DFT results

When triclinic Ca4AlTi3Si4O19F in P-1 is calculated with HSE06, the calculated band gap including spin-orbit coupling is 4.76 eV.
When Ba6Sr2Au in Fm-3m is calculated with r2SCAN, the calculated band gap including spin-orbit coupling is 0.00 eV.
We ran HSE06 on a disordered solid solution of ZnSe0.255S0.745 in F-43m and found that its calculated band gap including spin-orbit coupling is 2.99 eV, its calculated bandgap bowing coefficient b is 0.44 eV and its bowing parameter with spin-orbit coupling is 0.51 eV.
We ran r2SCAN on LaRhAu2 in C2/c and found that its calculated band gap including spin-orbit coupling is 0.00 eV.